Simulation summary

r2SCAN meta-GGA run on orthorhombic KMnCrO4F (space group Pna2_1, orthorhombic) finished: ΔHf = -2.26 eV/atom
DFT (PBEsol) run on tetragonal ZrNbFe2Ir2Ga2 (space group P-4m2, tetragonal) finished: ΔHf = -0.47 eV/atom
DFT-LDA run on trigonal ordered Ba0.5Ca0.5AuZn (space group P-3m1, trigonal) finished: ΔHf = -0.59 eV/atom
r2SCAN meta-GGA run on monoclinic NaReSiO6 (space group C2/c, monoclinic) finished: ΔHf = -2.29 eV/atom
DFT (PBEsol) run on CaNi2AlSi (space group I-4m2) finished: ΔHf = -0.49 eV/atom
r2SCAN meta-GGA run on hexagonal CsCdSb (space group P6_3/mmc, hexagonal) finished: ΔHf = -0.53 eV/atom
r2SCAN meta-GGA run on SrCa2AlN3 (space group P21/c) finished: ΔHf = -1.14 eV/atom
r2SCAN+U+rVV10 run on CuSiO3 (space group P-62m) finished: ΔHf = -2.12 eV/atom